Calculated properties

Q: What does DFT (r2SCAN) give for trigonal dipotassium hexafluorostannate (P-3m1)?
A: The cell volume V (Z = 1) is 137.2 Å³.

Task: estimate the PET-MAD-S 1.6 (machine-learned potential) result for monoclinic La4Ir8Si3Ge5 (C2).
Answer: conventional cell volume 729.1 Å³ and number of formula units Z 2

Task: estimate the DFT (r2SCAN) result for KO2 (P21/c).
Answer: volume of the conventional unit cell (Z = 4) 202.1 Å³

Q: What does DFT (r2SCAN) give for SrCaZnBiAs (Cmc21)?
A: The volume of the unit cell is 560.3 Å³ and the number of atoms in the cell is 20.

Q: What does MACE-MPA-0 (machine-learned potential) give for HfSc3N4 (Pm-3m)?
A: The volume of the conventional unit cell (8 atoms) is 91.31 Å³ and the volume per atom is 11.41 Å³.

Q: What does r2SCAN+D3(BJ) give for montroydite (HgO) (Pnma)?
A: The unit cell volume (Z = 4) is 130.0 Å³.

Task: estimate the DFT (r2SCAN) result for half-Heusler LiGaSi.
Answer: volume of the conventional unit cell 198.0 Å³ and number of atoms in the cell 12

Task: estimate the EAM (force field) result for monoclinic PtCu2Al2 (Cm).
Answer: unit-cell volume 138.0 Å³ and number of formula units Z 2

Q: What does DFT (r2SCAN) give for orthorhombic dicopper tin trisulfide (Imm2)?
A: The unit-cell volume (Z = 2) is 239.8 Å³.

Q: What does r2SCAN+rVV10 give for tetragonal CsCd2AsI2 (P-4m2)?
A: The unit cell volume (6 atoms) is 223.5 Å³ and the volume per atom is 37.25 Å³.

Q: What does DFT (r2SCAN) give for monoclinic Sr3CaPd4Cu2Ge6 (Cm)?
A: The unit cell volume is 657.9 Å³ and the number of formula units Z is 2.

Q: What does vdW-DF-cx give for As2S2Se (R-3m)?
A: The volume of the conventional unit cell (hexagonal axes, 15 atoms) is 321.2 Å³.

Task: estimate the DFT (r2SCAN) result for tetragonal TaCo3Al2 (P4/mmm).
Answer: cell volume V 72.63 Å³, number of formula units Z 1 and volume per atom 12.11 Å³

Q: What does DFT-PBEsol give for monoclinic Ba2NbN3 (C2/c)?
A: The unit cell volume (48 atoms) is 938.3 Å³.

Task: estimate the hybrid DFT (HSE06) result for rhombohedral boron monosulfide (R-3m).
Answer: cell volume (hexagonal axes, Z = 6) 192.4 Å³

Task: estimate the r2SCAN+rVV10 result for hexagonal BaPdTe (P6_3/mmc).
Answer: unit cell volume 173.0 Å³, number of atoms in the cell 6 and volume per atom 28.83 Å³

Q: What does DFT-PBEsol give for Li2VBiO6 (R3)?
A: The unit cell volume (hexagonal axes, Z = 3) is 329.9 Å³.

Task: estimate the DFT-PBE result for CuAl (P4/mmm).
Answer: unit cell volume (2 atoms) 26.98 Å³

Task: estimate the DFT-PBE result for hexagonal ZrNi2Se (P6_3/mmc).
Answer: cell volume 119.5 Å³ and number of atoms in the cell 8

Task: estimate the rVV10 result for triclinic AuGaTe2 (P1).
Answer: unit cell volume (8 atoms) 244.0 Å³

Task: estimate the DFT (r2SCAN) result for cubic cadmium monoxide (Fm-3m).
Answer: unit cell volume 105.5 Å³, number of formula units Z 4 and volume per atom 13.18 Å³

Q: What does SevenNet-0 (machine-learned potential) give for trigonal praseodymium oxysulphide (P-3m1)?
A: The cell volume V (5 atoms) is 96.63 Å³.

Task: estimate the r2SCAN+D3(BJ) result for trigonal Hf2ZrTiSe8 (P3m1).
Answer: volume of the unit cell 293.7 Å³ and number of atoms in the cell 12

Q: What does revTPSS give for hexagonal Ti4GaGe (P-6)?
A: The unit cell volume is 289.8 Å³, the number of formula units Z is 3 and the volume per atom is 16.10 Å³.